First-principles data

Compound & Space group & System & Method & Remark & Result \\
\hline
ZnP$_{2}$S$_{6}$ & C2/c & - & hybrid DFT (HSE06) & - & calculated E$_{gap}$ 3.05 eV \\
lanthanum oxide fluoride & P4/nmm & - & hybrid DFT (HSE06) & - & calculated E$_{gap}$ 6.14 eV \\
ditin(II) oxide sulfate & P$\bar{4}$2$_{1}$c & N incorporated on the O sublattice, 8e Wyckoff site, (x, y, z) = (0.17, 0.19, 0.65) & r2SCAN with HSE06 band edges & further charges may be stable & zero-phonon line (ZPL) for electron capture at q = 0 3.51 eV; lattice relaxation energy for electron capture by the 0 charge state 1.41 eV; mean phonon energy E$_{ph}$ for capture of an electron by the 0 charge state 54 meV; classical barrier height E$_{b}$ for radiationless electron capture at defect charge 0 0.79 eV; E$_{em}$ (radiative e⁻ capture, initial charge 0) 2.11 eV; luminescence band width at 300 K for capture of an electron by the defect with charge 0 0.73 eV \\
TbTe(100) (Fm$\bar{3}$m) on PbSe(100) (Fm$\bar{3}$m) & - & - & r2SCAN+rVV10 & this method failed a lab check: work of separation & work of separation 0.87 J/m2 \\
ZnCrTeO6 & P-31c & - & r2SCAN+SOC & - & spin magnetisation 0.24 T \\
PdY$_{3}$Si$_{3}$ & Imm2 & - & DFT (r2SCAN) & - & ρλ along the worst axis 45.2 ×10⁻¹⁶ Ω m²; spin polarisation of the current 20 % \\
tetragonal calcium titanium trioxide (001) surface & I4/mcm & TiO$_{2}$ termination above CaO, from the bulk band edges & hybrid DFT (HSE06) & - & conduction band minimum below the vacuum level 3.39 eV \\
TiHfSe$_{4}$ & Pmn2$_{1}$ & - & hybrid DFT (HSE06) & - & calculated E$_{gap}$ 0.72 eV \\
MnZn$_{4}$Te$_{5}$ & P3m1 & - & hybrid DFT (HSE06) & - & calculated E$_{gap}$ 2.30 eV \\
aluminium antimonate & Cmm2 & - & DFT (r2SCAN) & - & density 5.76 g/cm3; signed distance to the hull of all other phases (positive above) 23 meV atom⁻¹; crystal binding energy relative to isolated atoms 5.21 eV/atom \\
MgZnSe2 & P-4m2 & - & r2SCAN+rVV10 & - & VB1–VB2 splitting 0.00 eV \\
RbPuNbO6 & C2 & - & DFT (r2SCAN) & - & absolute local spin moment on Pu including SOC 1.59 μ_B; net spin magnetisation including spin-orbit coupling 1.87 μB per formula unit \\
NbTaY$_{2}$Ge$_{2}$ & P$\bar{4}$m2 & - & DFT (r2SCAN) & - & unscreened Drude plasma energy 3.36 eV; lowest of the three principal unscreened plasma energies 2.07 eV; lowest plasmon energy 16.63 eV; fraction of incident sunlight absorbed by an opaque specimen 50 %; visible light transmission (VLT) through a 10 nm film 25 %; energy width ΔE of the hyperbolic window 0.00 eV \\
Heusler Pd$_{2}$LiGe & Fm$\bar{3}$m & - & DFT (r2SCAN) & - & electronic density of states at the Fermi level N(E$_{F}$) 0.41 per eV per atom \\
Y2MnAgC & P4/mmm & - & DFT (r2SCAN) & - & avg. Bader charge (Y) 1.69 e; avg. Bader charge (Mn) 0.29 e; avg. Bader charge (Ag) -1.61 e; avg. Bader charge (C) -2.06 e \\
TiCs$_{2}$IBr$_{5}$ & I4mm & - & r2SCAN+rVV10 & - & VB1–VB2 splitting 0.00 eV \\
defect chalcopyrite zinc gallium telluride & I$\bar{4}$ & - & PBEsol, with HSE06's band energies & - & acoustic-phonon share of the inverse hole mobility 1/μ$_{h}$ (nearest 5%) 5 %; hole transport relaxation time τ$_{h}$ 44 fs; mobility of holes in the c direction for tetragonal, trigonal or hexagonal symmetry 120 cm²/Vs; mobility of holes along the most favourable axis, computed using full matrix elements 150 cm²/Vs; p-type Seebeck coefficient magnitude predicted by that model for 10¹⁸ carriers/cm³ 420 μV/K; hole density-of-states effective mass (HSE06 bands) 0.55 m0 \\
BeTe & F-43m & - & r2SCAN0 & - & formation energy -0.55 eV/atom \\
rubidium difluoroiodate & Pca2$_{1}$ & - & DFT (r2SCAN) & - & r²SCAN energy gap without spin-orbit interaction 4.75 eV \\
Al$_{3}$Pd$_{2}$Ni & P4/mmm & - & DFT (r2SCAN) & - & formation energy -0.81 eV/atom \\
LaRh4Ga6 & P-6m2 & - & DFT (r2SCAN) & - & ε$_{2}$^inter(0.5 eV) 129; ε$_{2}$^inter(0.75 eV) 67; ε$_{2}$^inter(1 eV) 53; ε$_{2}$^inter(1.25 eV) 28; ε$_{2}$^inter(1.5 eV) 21; ε$_{2}$^inter(2 eV) 19 \\
KFeBP2O8(OH) & P21/c & - & hybrid DFT (HSE06) & - & highest Fe on-site moment magnitude within atom-centered spheres 4.09 μ_B \\
Mo$_{2}$Sc$_{2}$Ge$_{2}$C & C2/m & - & DFT (r2SCAN) & - & formation energy -0.54 eV/atom \\
SiC$_{2}$N$_{4}$ & Pn$\bar{3}$m & - & DFT (PBEsol) & - & static ε$_{r}$ 4.7 \\